| Formula | Symmetry | Case | Functional | Remark | Result |
|---|---|---|---|---|---|
| silicon-selenium glass (33 at.% Si and 67 at.% Se) | - | - | r²SCAN+rVV10 | a learned potential made the glass | high-frequency dielectric constant ε_∞ 4.53; static dielectric constant 5.88 |
| LiHgI3 | Cmc2_1 | (010) face | r²SCAN+rVV10 | - | VBM depth below vacuum 6.66 eV |
| CaSb2O4 | C2/m | nanosheet, 1 layer | LDA | - | cleavage energy E_cl 0.22 J/m^2 |
| Tl3CuMn2Cl9 | C2/m | - | r²SCAN+U | - | E_above_hull 19 meV atom⁻¹; mass per unit volume 4.97 g/cc; spin-orbit-corrected formation energy per atom -1.241 eV/atom |
| SrSc2Si3O10 | P2_1/m | at 300 K | r2SCAN | - | κ_ph 5.3 W/m-K; lattice contribution to thermal conductivity in the isotopically pure limit 5.3 W/m-K; polycrystalline lattice thermal conductivity (100 nm grain size) 3.8 W/m-K; thermal diffusivity of the lattice 2.3 mm²/s; isochoric heat capacity per unit volume 2.31 MJ/(m³ K); heat-capacity-weighted anharmonic linewidth-to-frequency ratio in percent 1.4 |
| Mg5CdS2Se2Te2 | P1 | on the lattice of Mg5ZnS2Se2Te2 | HSE06 | - | frequency of the lowest Γ-point optical mode (negative values denote imaginary frequencies) 45.27 cm-1 |
| PdC10N2H10I2 | C2/m | - | r²SCAN+rVV10 | - | E_above_hull 212 meV atom⁻¹; cohesive energy of the solid 4.75 eV/atom; mass per unit volume 2.71 g/cc; spin-orbit-corrected formation energy per atom -0.052 eV/atom |
| 4H-Ba0.5Sr0.5MnO3 | - | - | r²SCAN+U | - | average volume per atom 12.2 Å³/atom |
| Ca2CuZn | R3m | - | r²SCAN+rVV10 | - | colour parameter L* 88; CIE 1976 a* coordinate 2; yellowness (b*) 5; chroma C* 5 |
| HfAu3 | Pmmn | - | r2SCAN | - | mass per unit volume 17.78 g/cc; formation energy ΔE_cp relative to the most competing phases -11 meV atom⁻¹; cohesive energy of the solid 4.66 eV/atom; Fermi-level density of states 0.41 per eV per atom |
| La3AuSnS7 | P63 | - | r2SCAN | signs depend on the cell's orientation | piezoelectric strain constant d14 2.2 pC/N; piezoelectric strain constant d15 4.6 pC/N; piezoelectric strain constant d31 9.8 pC/N; piezoelectric strain constant d33 -22.7 pC/N |
| NaBH4 | P4_2/nmc | Sr(Na) defect | r²SCAN with HSE06 band edges | - | ε(0/+) − E_v 6.46 eV; E_c − ε(0/+) 1.16 eV; ε(-/0) − E_v 7.10 eV; E_c − ε(-/0) 0.51 eV |
| Eu3Ga5 | Cmcm | - | r2SCAN | - | modulus of rigidity (G) 36.7 GPa; Young's modulus 88.8 GPa; Poisson's ratio (μ) 0.21; mass per unit volume 7.18 g/cc; B 51.1 GPa; A_U 0.26 |
| Sr2Zn4GaSi3 | P-4m2 | - | r2SCAN | - | free-carrier plasma frequency 4.42 eV; RMS Fermi velocity 8.05 ×10⁵ m/s; ρ·λ 22.7 ×10⁻¹⁶ Ω m²; lowest Drude plasma frequency 1.59 eV; ħω_p (max) 5.30 eV; resistivity–mean free path product along the best axis 16.3 ×10⁻¹⁶ Ω m² |
| Pd3Pt3GeSi2 | P-6 | - | r2SCAN | - | density of states within about 0.2 eV of the Fermi energy 0.184 states/eV per atom |
| Ba3Sb2O8 | R-3m | - | r2SCAN | - | occupation n_5p per Ba atom 5.9; centroid of the occupied Ba 5p PDOS (E_VBM = 0) -10.04 eV; occupation n_5s per Sb atom 0.7; centroid of the occupied Sb 5s PDOS (E_VBM = 0) -6.19 eV; occupation n_5p per Sb atom 1.2; centroid of the occupied Sb 5p PDOS (E_VBM = 0) -2.96 eV |
| double perovskite LiBa2ReO6 | - | - | r2SCAN | - | average on-site force constant of Li 33 N/m; average on-site force constant of Ba 102 N/m; average on-site force constant of Re 738 N/m; average on-site force constant of O 201 N/m |
| Sr2ScMoO6 | P21/c | - | r²SCAN+U | - | net magnetization 0.10 μB per atom |
| HfSe2 | P-3m1 | temperature: 300 | Boltzmann equation in r²SCAN+rVV10 | - | direction-averaged lattice thermal conductivity κ_L at 300 K from dispersion-corrected r2SCAN 8.33 W/m-K; r2SCAN BTE phonon thermal conductivity κ_ph in the direction of poorest heat conduction at 300 K 2.19 W/m-K; ratio of maximum to minimum directional lattice thermal conductivity at 300 K from the Boltzmann transport equation with the r2SCAN functional 5.20; ⟨Γ/ω⟩ (phonon BTE, r2SCAN, 300 K) 2.76 %; relative coherence contribution to the lattice thermal conductivity at 300 K (BTE, r2SCAN) 0.84 % |
| AgZn4Al2 | C2/m | on the lattice of MgZn4Al2 | PBEsol | - | average nearest-neighbor distance 2.620 Å; average Ag-site bond length (20 nearest neighbors) 3.245 Å |
| AlN | - | Ge(Al)–Ge(Al) | HSE06 | shallow levels aren't counted | highest charge state in which the defect is stable 2 e |
| MnHf3S8 | R-3m | - | r²SCAN+rVV10 | - | energy cost of exfoliation per unit area (ΔE_exf) 18.5 meV/Å^2 |
| ordered Sn0.5Ge0.5O2 | C2/m | neutral V(Ge) defect, 36-atom cell | r2SCAN | - | M_tot per cell 4 μB; largest on-site spin moment 0.778 μB |
| NaRaPS4 | P2_1/m | - | r²SCAN+rVV10 shifted to the HSE06 gap | - | refractive index at 38° from [001] at a wavelength of 589 nm 2.05; n (E ∥ b, λ = 589 nm) 2.09; RI at 589 nm (vibration direction 26° from a) 2.10 |